DFT results

Pd9GaSb2 (P4/mmm) | r2SCAN meta-GGA | unscreened plasma energy of free electrons 2.95 eV | least unscreened plasma energy over polarisations 2.47 eV | plasmonic quality −ε1/ε2 at 633 nm 0.13 | sunlight absorbed by an opaque piece 37 % | daylight through a 10 nm film 14 % | width of hyperbolic range 0.00 eV
Sr2ZnN2 (110) on a Cd2GeAs4 (001) substrate | r²SCAN+rVV10 | work of separation 0.59 J/m² | shortest distance across 1.93 Å | interface dipole -2.15 eV
Ti4AuAlC2 (P-6m2, No. 187) | r2SCAN meta-GGA | states at Fermi level with spin-orbit coupling 0.68 per eV per atom
Cd2Ge2As3P (C2, No. 5) | r²SCAN+rVV10 and r²SCAN | elastic constant (C44) 41.8 GPa | elastic constant (C55) 27.5 GPa | elastic constant (C66) 45.0 GPa | elastic constant (C15) -13.9 GPa | elastic constant (C25) 1.4 GPa | elastic constant (C35) 9.2 GPa
Na2PdH6 (Fm-3m) | PET-MAD-S 1.6 (machine-learned potential) | lowest optical phonon at the zone centre (negative if imaginary) 163.0 cm⁻¹
Ba4Zn4Ge19 (R3c, No. 161), P_{Ge} defect | a hydrogen-like model (on r²SCAN's band mass) (remark: a hydrogen-like estimate) | P's donor level below the conduction-band bottom 0.01 eV | defect's deepest level, from the nearer band edge 0.01 eV
Cr5P3 (I4/mcm, No. 140) | r2SCAN meta-GGA | largest spin moment within a sphere 2.12 μB | mean spin splitting in the top 1 eV of filled states 0.025 eV | mean spin splitting in the bottom 1 eV of empty states 0.022 eV | largest spin polarisation of a current 0.0 %
Sc2TeSe (P-6m2, No. 187), +1.5% [0001] uniaxial strain | r2SCAN meta-GGA | resistivity from phonons at 300 K (in the basal plane) 57.57 μΩ cm | resistivity from phonons at 300 K (along c) 44.39 μΩ cm | electron-phonon coupling constant λ 0.325 | electrons' mean free path at 300 K 4.583 nm
CaNiZn (Imma) | r²SCAN+rVV10 | density of states within about 0.2 eV of the Fermi level 0.596 states/eV per atom
Zr3Si (P42/n, No. 86) | r2SCAN meta-GGA | net moment 0.00 μB per atom
CrWO4 (Cmmm, No. 65), temp. 600 K | r²SCAN+U | frequency below which heat is carried in 100 nm grains (50%) 125 cm-1 | frequency below which heat is carried in 100 nm grains (90%) 320 cm-1
La3Au8Sn3 (C2/m, No. 12) | r2SCAN meta-GGA | mean Bader charge (La) 1.68 e | mean Bader charge (Au) -0.76 e | mean Bader charge (Sn) 0.35 e